Calculated properties

Ni7Si3 in C2/m, #12 by r²SCAN (remark: metallic, and in good metals electrons carry most of the heat) => ratio of bulk to shear moduli (K/G) 2.83, v_l 6.42 km s⁻¹, shear sound velocity 3.15 km s⁻¹, Debye velocity 3.53 km s⁻¹, Debye temp. 479 K, minimum lattice thermal conductivity 1.5 W/m·K
Sr2Ta2O7 in Cmc21 by r²SCAN => ratio of bulk to shear moduli (K/G) 1.67, v_l 5.67 km s⁻¹, shear sound velocity 3.27 km s⁻¹, Debye velocity 3.63 km s⁻¹, Debye temp. 449 K, minimum lattice thermal conductivity 1.2 W/m·K
Ag3Ga8 in Pm-3m by r²SCAN (remark: metallic, and in good metals electrons carry most of the heat) => ratio of bulk to shear moduli (K/G) 3.31, v_l 3.69 km s⁻¹, shear sound velocity 1.71 km s⁻¹, Debye velocity 1.93 km s⁻¹, Debye temp. 215 K, minimum lattice thermal conductivity 0.55 W/m·K
La3Cu3Al8 in Immm by r²SCAN (remark: metallic, and in good metals electrons carry most of the heat) => ratio of bulk to shear moduli (K/G) 1.68, v_l 5.30 km s⁻¹, shear sound velocity 3.06 km s⁻¹, Debye velocity 3.39 km s⁻¹, Debye temp. 373 K, minimum lattice thermal conductivity 0.86 W/m·K
CaNb2S4 in Pbcm, #57 by r²SCAN => ratio of bulk to shear moduli (K/G) 1.85, v_l 5.97 km s⁻¹, shear sound velocity 3.34 km s⁻¹, Debye velocity 3.72 km s⁻¹, Debye temp. 408 K, minimum lattice thermal conductivity 0.95 W/m·K
Nb3WMo in C2/m, #12 by r²SCAN (remark: metallic, and in good metals electrons carry most of the heat) => ratio of bulk to shear moduli (K/G) 3.35, v_l 5.29 km s⁻¹, shear sound velocity 2.45 km s⁻¹, Debye velocity 2.76 km s⁻¹, Debye temp. 319 K, minimum lattice thermal conductivity 0.86 W/m·K
Ca2LaYTe4 in P2/m by r2SCAN+rVV10 (remark: metallic, and in good metals electrons carry most of the heat) => ratio of bulk to shear moduli (K/G) 1.78, v_l 4.09 km s⁻¹, shear sound velocity 2.32 km s⁻¹, Debye velocity 2.58 km s⁻¹, Debye temp. 244 K, minimum lattice thermal conductivity 0.49 W/m·K
Mg3Zn8Al in R3m, #160 by r²SCAN (remark: metallic, and in good metals electrons carry most of the heat) => ratio of bulk to shear moduli (K/G) 3.13, v_l 4.46 km s⁻¹, shear sound velocity 2.11 km s⁻¹, Debye velocity 2.38 km s⁻¹, Debye temp. 282 K, minimum lattice thermal conductivity 0.77 W/m·K
kurnakovite (MgB3O3(OH)5·5H2O) by r2SCAN+rVV10 => ratio of bulk to shear moduli (K/G) 2.17, v_l 6.11 km s⁻¹, shear sound velocity 3.27 km s⁻¹, Debye velocity 3.65 km s⁻¹, Debye temp. 555 K, minimum lattice thermal conductivity 1.8 W/m·K
Mn3Co4Sb in I4/mmm, #139 by r²SCAN (remark: metallic, and in good metals electrons carry most of the heat) => ratio of bulk to shear moduli (K/G) 1.75, v_l 6.21 km s⁻¹, shear sound velocity 3.53 km s⁻¹, Debye velocity 3.93 km s⁻¹, Debye temp. 505 K, minimum lattice thermal conductivity 1.4 W/m·K
CaLa3Y3 in P-1, #2 by r²SCAN (remark: metallic, and in good metals electrons carry most of the heat) => ratio of bulk to shear moduli (K/G) 1.62, v_l 3.31 km s⁻¹, shear sound velocity 1.92 km s⁻¹, Debye velocity 2.13 km s⁻¹, Debye temp. 191 K, minimum lattice thermal conductivity 0.36 W/m·K
Mg2Pt2Ge in C2/c, #15 by r²SCAN (remark: metallic, and in good metals electrons carry most of the heat) => ratio of bulk to shear moduli (K/G) 2.73, v_l 3.86 km s⁻¹, shear sound velocity 1.92 km s⁻¹, Debye velocity 2.15 km s⁻¹, Debye temp. 247 K, minimum lattice thermal conductivity 0.64 W/m·K
Ca5AuGa2 in I4/mcm, #140 by r²SCAN (remark: metallic, and in good metals electrons carry most of the heat) => ratio of bulk to shear moduli (K/G) 4.92, v_l 3.41 km s⁻¹, shear sound velocity 1.37 km s⁻¹, Debye velocity 1.55 km s⁻¹, Debye temp. 151 K, minimum lattice thermal conductivity 0.37 W/m·K
AgRhSe2 in P63/mmc, #194 by r²SCAN => ratio of bulk to shear moduli (K/G) 4.40, v_l 3.92 km s⁻¹, shear sound velocity 1.64 km s⁻¹, Debye velocity 1.85 km s⁻¹, Debye temp. 196 K, minimum lattice thermal conductivity 0.50 W/m·K
CaAgBi2 in P4/nmm by r2SCAN+rVV10 (remark: metallic, and in good metals electrons carry most of the heat) => ratio of bulk to shear moduli (K/G) 2.74, v_l 2.89 km s⁻¹, shear sound velocity 1.43 km s⁻¹, Debye velocity 1.61 km s⁻¹, Debye temp. 160 K, minimum lattice thermal conductivity 0.36 W/m·K
La2CoInGa in P4/mmm, #123 by r²SCAN (remark: metallic, and in good metals electrons carry most of the heat) => ratio of bulk to shear moduli (K/G) 2.35, v_l 3.75 km s⁻¹, shear sound velocity 1.96 km s⁻¹, Debye velocity 2.19 km s⁻¹, Debye temp. 221 K, minimum lattice thermal conductivity 0.49 W/m·K
Mg2VWO6 in P21/c, #14 by r2SCAN+U => ratio of bulk to shear moduli (K/G) 1.99, v_l 7.14 km s⁻¹, shear sound velocity 3.92 km s⁻¹, Debye velocity 4.37 km s⁻¹, Debye temp. 599 K, minimum lattice thermal conductivity 1.8 W/m·K
AsSe2 in C2/m, #12 by r2SCAN+rVV10 => ratio of bulk to shear moduli (K/G) 2.32, v_l 3.01 km s⁻¹, shear sound velocity 1.57 km s⁻¹, Debye velocity 1.76 km s⁻¹, Debye temp. 180 K, minimum lattice thermal conductivity 0.40 W/m·K
Ca5CuIn4 in P4/mmm by r²SCAN (remark: metallic, and in good metals electrons carry most of the heat) => ratio of bulk to shear moduli (K/G) 1.84, v_l 3.86 km s⁻¹, shear sound velocity 2.17 km s⁻¹, Debye velocity 2.41 km s⁻¹, Debye temp. 239 K, minimum lattice thermal conductivity 0.51 W/m·K
SrCa5O6 in C2/m, #12 by r²SCAN => ratio of bulk to shear moduli (K/G) 1.47, v_l 7.59 km s⁻¹, shear sound velocity 4.54 km s⁻¹, Debye velocity 5.02 km s⁻¹, Debye temp. 615 K, minimum lattice thermal conductivity 1.6 W/m·K
Hg3OCl4 in P213, #198 by r²SCAN => ratio of bulk to shear moduli (K/G) 2.84, v_l 2.26 km s⁻¹, shear sound velocity 1.11 km s⁻¹, Debye velocity 1.25 km s⁻¹, Debye temp. 126 K, minimum lattice thermal conductivity 0.29 W/m·K
Cu2Al in I4/mmm, #139 by r²SCAN (remark: metallic, and in good metals electrons carry most of the heat) => ratio of bulk to shear moduli (K/G) 3.05, v_l 5.53 km s⁻¹, shear sound velocity 2.64 km s⁻¹, Debye velocity 2.97 km s⁻¹, Debye temp. 383 K, minimum lattice thermal conductivity 1.1 W/m·K
MgCoRh2C in P4/mmm by r²SCAN (remark: metallic, and in good metals electrons carry most of the heat) => ratio of bulk to shear moduli (K/G) 2.02, v_l 6.38 km s⁻¹, shear sound velocity 3.48 km s⁻¹, Debye velocity 3.88 km s⁻¹, Debye temp. 499 K, minimum lattice thermal conductivity 1.4 W/m·K
Dy6Co2Ga in Immm, #71 by r²SCAN (remark: metallic, and in good metals electrons carry most of the heat) => ratio of bulk to shear moduli (K/G) 1.91, v_l 3.28 km s⁻¹, shear sound velocity 1.82 km s⁻¹, Debye velocity 2.03 km s⁻¹, Debye temp. 209 K, minimum lattice thermal conductivity 0.46 W/m·K
VNi2Pd6 in C2/m, #12 by r²SCAN (remark: metallic, and in good metals electrons carry most of the heat) => ratio of bulk to shear moduli (K/G) 2.56, v_l 5.00 km s⁻¹, shear sound velocity 2.54 km s⁻¹, Debye velocity 2.84 km s⁻¹, Debye temp. 353 K, minimum lattice thermal conductivity 0.97 W/m·K
NaMo6Se8 in R-3 by r²SCAN (remark: metallic, and in good metals electrons carry most of the heat) => ratio of bulk to shear moduli (K/G) 2.79, v_l 3.17 km s⁻¹, shear sound velocity 1.56 km s⁻¹, Debye velocity 1.75 km s⁻¹, Debye temp. 188 K, minimum lattice thermal conductivity 0.45 W/m·K
MoP4O12 in P-1 by r2SCAN+U => ratio of bulk to shear moduli (K/G) 1.10, v_l 4.92 km s⁻¹, shear sound velocity 3.16 km s⁻¹, Debye velocity 3.47 km s⁻¹, Debye temp. 439 K, minimum lattice thermal conductivity 1.1 W/m·K
CaPt4Sn12 in Im-3, #204 by r²SCAN (remark: metallic, and in good metals electrons carry most of the heat) => ratio of bulk to shear moduli (K/G) 5.98, v_l 3.43 km s⁻¹, shear sound velocity 1.27 km s⁻¹, Debye velocity 1.44 km s⁻¹, Debye temp. 147 K, minimum lattice thermal conductivity 0.39 W/m·K
ordered Ba0.5Sr0.5Pd2Ge in P-6m2, #187 by r²SCAN (remark: metallic, and in good metals electrons carry most of the heat) => ratio of bulk to shear moduli (K/G) 2.90, v_l 3.70 km s⁻¹, shear sound velocity 1.80 km s⁻¹, Debye velocity 2.02 km s⁻¹, Debye temp. 213 K, minimum lattice thermal conductivity 0.51 W/m·K
La4Sb3O4 in Amm2, #38 by r²SCAN (remark: metallic, and in good metals electrons carry most of the heat) => ratio of bulk to shear moduli (K/G) 2.08, v_l 4.32 km s⁻¹, shear sound velocity 2.34 km s⁻¹, Debye velocity 2.61 km s⁻¹, Debye temp. 271 K, minimum lattice thermal conductivity 0.61 W/m·K
Tb6Ni2Sn in Immm, #71 by r²SCAN (remark: metallic, and in good metals electrons carry most of the heat) => ratio of bulk to shear moduli (K/G) 2.55, v_l 3.22 km s⁻¹, shear sound velocity 1.64 km s⁻¹, Debye velocity 1.83 km s⁻¹, Debye temp. 185 K, minimum lattice thermal conductivity 0.42 W/m·K
Mg3Ta2O8 in Cmce, #64 by r²SCAN => ratio of bulk to shear moduli (K/G) 1.80, v_l 5.70 km s⁻¹, shear sound velocity 3.22 km s⁻¹, Debye velocity 3.58 km s⁻¹, Debye temp. 466 K, minimum lattice thermal conductivity 1.3 W/m·K